[DFT-r2SCAN] Sr2MoO4 (I4/mmm), on the lattice of Sr2VO4: mean nearest-neighbour distance = 2.089 Å, mean distance between the molybdenum site and the 6 closest atoms = 1.965 Å
[DFT-r2SCAN] Sr2Au3GaAl4 (P-4m2): shear modulus = 29.9 GPa, Young's modulus (Y) = 79.7 GPa, Poisson ratio = 0.33, density = 7.41 g/cm3, K = 78.4 GPa, elastic anisotropy index Aᵁ = 0.26
[DFT-r2SCAN] NaTlSiF6 (P312): energy spacing of the two uppermost valence bands = 1.15 eV
[r2SCAN+D4] InGaSSe (R3m), -3% (0001) biaxial strain: strain energy = 16.43 meV/atom, mean in-plane stress (negative in compression) = -3.658 GPa
[DFT-r2SCAN] Ti2S3 (C2/c): maximum sphere-projected spin moment = 0.28 Bohr magnetons
[DFT-r2SCAN] Ba2Au6InSi (R-3m): shear modulus = 20.9 GPa, Young's modulus (Y) = 57.2 GPa, Poisson ratio = 0.37, density = 10.6 g/cm3, K = 70.3 GPa, elastic anisotropy index Aᵁ = 0.82
[DFT-r2SCAN] La4O4Se2S (Amm2): elastic stiffness C44 = 45.1 GPa, elastic stiffness C55 = 15.0 GPa, elastic stiffness C66 = 46.9 GPa
[PBEsol+DMFT at 600 K with a fixed double counting, paramagnetic] Ti7MnAl24 (P4/mmm): PM-state E_gap (DMFT) = 0.0 eV, equal-time local moment from DMFT = 2.59 Bohr magnetons, long-time μ_loc (DMFT) = 1.93 Bohr magnetons
[DFT-PBEsol] CaCu2SiSe4 (I-42m): lowest zone-center optical phonon frequency (negative if imaginary) = 24.07 cm-1
[r2SCAN+rVV10 with HSE06 band edges] ZnSe (110)/WS2 (0001) interface: VBM of the film relative to the substrate = -0.702 eV, CBM of the film relative to the substrate = 0.136 eV
[r2SCAN+rVV10] Th3BSe2 (C2/m): EFG tensor eigenvalue Vzz for B = 0.15 ×10²¹ V/m², EFG asymmetry parameter η at the B site = 0.05, B quadrupolar coupling magnitude = 0.148 MHz, highest B NQR frequency = 0.074 MHz
[r2SCAN+U] TlCa2PuCl8 (P2/m): μ_Pu = 4.72 Bohr magnetons